Simulation summary

K4Pt3Sb2 [P-3m1, #164]; PET-MAD, harmonic (on a structure that the potential relaxed and DFT didn't); MLIP ratio of the top to the bottom of the first phonon gap (1 if gapless) 1; MLIP zero-point energy E_ZPE 20.0 meV per atom; MLIP vibrational entropy S_vib at 298 K 398.7 J/(mol K); harmonic vibrational heat capacity at T = 298 K using a machine-learning force field (MLFF) 218.7 J/(mol K)
Na3VO4 [P-421c]; a learned potential, harmonic, on a structure that the potential relaxed and DFT didn't; MLIP ratio of the top to the bottom of the first phonon gap (1 if gapless) 1.1; MLIP zero-point energy E_ZPE 60.4 meV per atom; MLIP vibrational entropy S_vib at 298 K 190.4 J/(mol K) [lab value: Na3VO4 (cubic): standard entropy 190 J/(mol K) (298 K)]
BeZnSn2As4 [I-4, #82]; PET-OMAD, harmonic (on a structure that the potential relaxed and DFT didn't); MLIP ratio of the top to the bottom of the first phonon gap (1 if gapless) 1.88; MLIP zero-point energy E_ZPE 35.7 meV per atom; MLIP vibrational entropy S_vib at 298 K 268.8 J/(mol K); harmonic vibrational heat capacity at T = 298 K using a machine-learning force field (MLFF) 181.6 J/(mol K)
Cs3MgH5 [P4/mmm, #123]; PET-MAD, harmonic (on a structure that the potential relaxed and DFT didn't); MLIP ratio of the top to the bottom of the first phonon gap (1 if gapless) 1.58; MLIP zero-point energy E_ZPE 81.9 meV per atom; MLIP vibrational entropy S_vib at 298 K 225.9 J/(mol K); harmonic vibrational heat capacity at T = 298 K using a machine-learning force field (MLFF) 149.4 J/(mol K)
YNi2Zn3 [P6/mmm, #191], element: Y; a learned potential, harmonic, on a structure that the potential relaxed and DFT didn't; MLIP ratio of the top to the bottom of the first phonon gap (1 if gapless) 1; MLIP zero-point energy E_ZPE 28.9 meV per atom; MLIP vibrational entropy S_vib at 298 K 205.8 J/(mol K); centroid of the Y partial VDOS from a machine-learned force field (MLFF) 129 cm^-1; single-axis rms vibrational amplitude of yttrium at 298 K with a machine learning interatomic potential 0.080 Å
Sr2AsF [Pmmn, #59]; PET-MAD, harmonic (on a structure that the potential relaxed and DFT didn't); MLIP ratio of the top to the bottom of the first phonon gap (1 if gapless) 1; MLIP zero-point energy E_ZPE 26.7 meV per atom; MLIP vibrational entropy S_vib at 298 K 148.0 J/(mol K); harmonic vibrational heat capacity at T = 298 K using a machine-learning force field (MLFF) 95.2 J/(mol K)
ScBSe3 [R-3c, #167], element: B; a learned potential, harmonic, on a structure that the potential relaxed and DFT didn't; MLIP ratio of the top to the bottom of the first phonon gap (1 if gapless) 1.06; MLIP zero-point energy E_ZPE 45.9 meV per atom; MLIP vibrational entropy S_vib at 298 K 154.5 J/(mol K); centroid of the B partial VDOS from a machine-learned force field (MLFF) 588 cm^-1; single-axis rms vibrational amplitude of boron at 298 K with a machine learning interatomic potential 0.096 Å
Hf2Ta3Re [R-3m, #166]; a learned potential, harmonic, on a structure that the potential relaxed and DFT didn't; MLIP ratio of the top to the bottom of the first phonon gap (1 if gapless) 1; MLIP zero-point energy E_ZPE 23.8 meV per atom; MLIP vibrational entropy S_vib at 298 K 232.2 J/(mol K)